{"compound": "Y₃Rh₄Ge₄", "space_group": "#71", "method": "r²SCAN", "states at the Fermi level per eV per atom of its element (Y 4d)": 0.41, "states at the Fermi level per eV per atom of its element (Rh 4d)": 0.58, "states at the Fermi level per eV per atom of its element (Ge 4s)": 0.017, "states at the Fermi level per eV per atom of its element (Ge 4p)": 0.35}
{"compound": "Zr₂In₃", "space_group": "#83", "method": "r²SCAN", "mean interband ε2 from 800 to 2500 nm": 28}